Calculated properties

When Ag3Pd5 [C2/m] (C2/m order with 46% unlike pairs) is calculated with r²SCAN, the near-Fermi-level density of states (DOS, window half-width ≈ 0.2 eV) is 0.782 states/eV per atom and the ΔE relative to the Imm2 configuration is -7.716 meV/atom.
When a-Al-Ti-Si-O (cation ratio Al:Ti:Si = 68:20:12) is calculated with r2SCAN with HSE06's shift (remark: a learned potential made the glass), the calculated E_Tauc is 4.273 eV and the refractive index n at λ = 633 nm is 1.819.
We ran r²SCAN on lanthanum zinc germanide (La2Zn3Ge4) [Cmce] and found that its bulk resistivity times mean free path along the axis where the product is largest is 42.0 ×10⁻¹⁶ Ω m².
We ran r2SCAN+rVV10 on C10H12Br6N4O [Fdd2] and found that its E_hull is 218 meV/atom, its E_coh is 4.30 eV per atom and its ρ is 2.52 g/cm³.